Computed values

r²SCAN+rVV10 predicts that K6GaP5 (Pmmn) has an energy above the convex hull of 11 meV/atom, a cohesive energy (E<sub>coh</sub>) of 2.74 eV atom⁻¹ and a density of 2.22 g cm⁻³.
r²SCAN+rVV10 gives AgBr<sub>2</sub>ClCs<sub>4</sub> (P2/m) an energy above the convex hull of 101 meV/atom, a cohesive energy (E<sub>coh</sub>) of 2.83 eV atom⁻¹ and a density of 3.72 g cm⁻³.
DFT-r2SCAN gives BaO<sub>7</sub>Pb<sub>2</sub>Ti<sub>2</sub> (R32) an energy above the convex hull of 74 meV/atom, a cohesive energy (E<sub>coh</sub>) of 5.69 eV atom⁻¹, a density of 5.48 g cm⁻³ and a formation energy E<sub>f</sub> calculated with spin–orbit coupling (SOC) of -2.575 eV atom⁻¹.
r²SCAN+rVV10 predicts that Ag<sub>2</sub>HgS<sub>3</sub>SiTe (Cm) has an energy above the convex hull of 68 meV/atom, a cohesive energy (E<sub>coh</sub>) of 3.27 eV atom⁻¹, a density of 5.84 g cm⁻³ and a formation energy E<sub>f</sub> calculated with spin–orbit coupling (SOC) of -0.319 eV atom⁻¹.